compound; space group; case; method; result; measured
hafnium trisulphide; P21/m; -4.5% strain applied along the [010] axis; DD-PBE0; calculated bandgap 1.29 eV; unstrained HfS3 (ZrSe3 type, P21/m): optical gap = 2.8 eV (optical absorption)
LaY2Al; P4/mmm; -; r2SCAN; "Fermi-level DOS projected onto La 5d orbitals (per eV per La atom) 0.68; Fermi-level DOS projected onto La 4f orbitals (per eV per La atom) 0.087; Fermi-level DOS projected onto Y 4d orbitals (per eV per Y atom) 0.61; Fermi-level DOS projected onto Al 3p orbitals (per eV per Al atom) 0.27"; -
MgMnAu4; P4/mmm; -; r2SCAN; worst-axis resistivity scaling figure of merit ρ0 × λ 25.1 ×10⁻¹⁶ Ω m²; -
La3ScMg4; P4/mmm; -; r2SCAN; average volume per atom 29.4 Å³ per atom; -